First-principles data

When the Ti_i defect in a-Al0.4O0.6 (mean over sites) is calculated with HSE06 (remark: this method missed its lab check; a learned potential made the glass), the vertical level above valence band (charge +3 to +2) is 4.54 eV, the vertical level below conduction band (charge +3 to +2) is 0.93 eV, the vertical level above valence band (charge +2 to +3) is 1.05 eV, the vertical level below conduction band (charge +2 to +3) is 4.41 eV, the vertical level above valence band (charge +1 to +2) is 2.37 eV and the vertical level below conduction band (charge +1 to +2) is 3.09 eV.